## PrCoSi [P4/nmm]
DFT (r2SCAN) results
volume of the conventional unit cell: 116.9 Å³
number of atoms in the cell: 6
volume per atom: 19.49 Å³

## LaAu$_2$Ga$_2$Sn [P-3m1]
DFT (r2SCAN) results
cell volume V: 130.4 Å³
number of formula units Z: 1

## lead monoselenide (PbSe) [P6$_3$/mmc]
r2SCAN+rVV10 results
volume of the conventional unit cell: 233.3 Å³
number of formula units Z: 4

## Al$_3$BN$_2$P$_2$ [P3m1]
DFT (r2SCAN) results
unit cell volume: 105.0 Å³
number of formula units Z: 1
volume per atom: 13.12 Å³

## Mg$_5$S$_4$Se [I-4m2]
PET-OMat-S (machine-learned potential) results
conventional cell volume: 476.6 Å³
number of formula units Z: 2

## CsLaO$_2$ [P6$_3$/mmc]
r2SCAN+rVV10 results
unit cell volume: 166.6 Å³
number of atoms in the cell: 8

## B2 TiAl [Pm-3m]
MACE-MPA-0 (machine-learned potential) results
conventional cell volume: 32.71 Å³
number of formula units Z: 1

## K2LiFeO3 [Cmme]
PBE+U results
unit cell volume (Z = 4): 429.2 Å³